## diamond-cubic Ge in Fd-3m, As on Ge's site next to As on Ge's site
DFT-r2SCAN results
lowest calculated energy vs. the NN pair (charge +2, separation 4.01 Å): -0.31 eV
lowest calculated energy vs. the NN pair (charge +2, separation 4.71 Å): -0.35 eV
lowest calculated energy vs. the NN pair (charge +2, separation 5.68 Å): -0.38 eV

## wurtzite GaN, vacancy–Al defect pair (V_{Ga}–Al_{Ga})
DFT-r2SCAN results
lowest calculated energy vs. the NN pair (charge -3, separation 4.5 Å): 0.07 eV

## wurtzite AlN, Zr–B defect pair (Zr_{Al}–B_{Al})
DFT-r2SCAN results
lowest calculated energy vs. the NN pair (charge +1, separation 4.37 Å): 0.14 eV

## ordered Hf₀.₅Zr₀.₅O₂ in Pc, monoclinic, F–F defect pair (F_{O}–F_{O}), chemically ordered alloy
DFT-r2SCAN results
lowest calculated energy vs. the NN pair (charge +2, separation 4.67 Å): -0.04 eV
lowest calculated energy vs. the NN pair (charge +2, separation 4.76 Å): -0.04 eV
lowest calculated energy vs. the NN pair (charge +2, separation 4.79 Å): -0.04 eV

## GaInO₄Zn in P2/m, monoclinic, N–Al defect pair (N_{O}–Al_{Zn}), chemically ordered alloy
DFT-r2SCAN results
lowest calculated energy vs. the NN pair (charge 0, separation 3.79 Å): 0.47 eV
lowest calculated energy vs. the NN pair (charge 0, separation 3.85 Å): 0.48 eV
lowest calculated energy vs. the NN pair (charge 0, separation 4.04 Å): 0.29 eV
lowest calculated energy vs. the NN pair (charge 0, separation 5.02 Å): 0.44 eV

## bixbyite O₃Y₂, N–Ge defect pair (N_{O}–Ge_{Y})
DFT-r2SCAN results
lowest calculated energy vs. the NN pair (charge 0, separation 4.97 Å): 1.04 eV
lowest calculated energy vs. the NN pair (charge 0, separation 5.23 Å): 1.13 eV